Simulation summary

## BeGeN2 (Pna21), (010) surface, ending in BeGeN2 over BeGeN2
r²SCAN results
energy of occupied surface states above the valence band maximum: 0.15 eV
surface LUMO depth below the bulk conduction band minimum: 0.95 eV
isotropic surface stress f (tensile positive): -0.8 N/m

## Y2NiMnO6 (P21/c), (10-1) surface, ending in O over O and O
r²SCAN+U results
energy of occupied surface states above the valence band maximum: 0.21 eV
surface LUMO depth below the bulk conduction band minimum: 0.63 eV
isotropic surface stress f (tensile positive): 1.5 N/m

## NaY3SiS7 (P63), (11-20) surface plane, outermost layer a half-occupied layer of Na2Si2S2, subsurface 2 S
r²SCAN results
energy of occupied surface states above the valence band maximum: 0.52 eV
isotropic surface stress f (tensile positive): 0.4 N/m

## Ba3W2O9 (R-3c), (10-11) surface plane, outermost layer O (out of BaO2), subsurface BaO (out of BaO2) and O
r²SCAN results
energy of occupied surface states above the valence band maximum: 0.22 eV
isotropic surface stress f (tensile positive): 0.6 N/m